At the r²SCAN level, LuScO3 (lutetium scandate) (R-3) shows a unit-cell volume (hexagonal axes) of 378.0 Å³, a number of atoms in the cell of 30 and a volume per atom of 12.60 Å³. According to GGA-PBE, NbSiC2 (P63mc) has a unit-cell volume of 99.58 Å³, a number of atoms in the cell of 8 and a volume per atom of 12.45 Å³.